Simulation summary

With LAK, we obtain for LuCoC2 [No. 38] (remark: in its own antiferromagnetic order) a net magnetic moment of 0.00 μB per formula unit.
Calculations on ZnTi2O2(AsO4)2 [No. 14] with r2SCAN+rVV10 yield a total magnetic moment per formula unit of 0.00 μB.
With r2SCAN, we obtain for Mn6CN [R-3] a total spin moment of 0.00 μB/formula unit.
Calculations on Ca2Ti3O8 [C2/m] with r2SCANh yield a magnetic moment per formula unit of 0.00 μB.
Calculations on InGa4Sb5 [No. 82] with HSE06 yield a net magnetisation per formula unit of 0.00 Bohr magnetons.
With PBEsol, we obtain for Lu2FeCoC2 [P42/mcm] a net magnetisation per formula unit of 0.00 Bohr magnetons.
Calculations on Pt2MnGa [No. 225] with PBEsol (remark: another spin order may be lower) yield a total spin moment per formula unit of 4.08 μB.
With r2SCAN, we obtain for Ti3H2 [Immm] a total magnetic moment per formula unit of 0.00 μB.
Calculations on LuFe2Pb2 [No. 139] with PBEsol (remark: another spin order may be lower) yield a total spin moment of 4.84 μB per formula unit.
Calculations on Ra3Mg2Hg [No. 123] with PBEsol yield a total magnetic moment per formula unit of 0.00 μB.
Calculations on CaCu3Sn4O12 [No. 204] with r2SCAN yield a total magnetic moment per formula unit of 3.0 μB.
Calculations on Na2Ti2Sb2O [No. 139] with r2SCAN+D3 (remark: in its own antiferromagnetic order) yield a total spin moment of 0.00 μB/formula unit.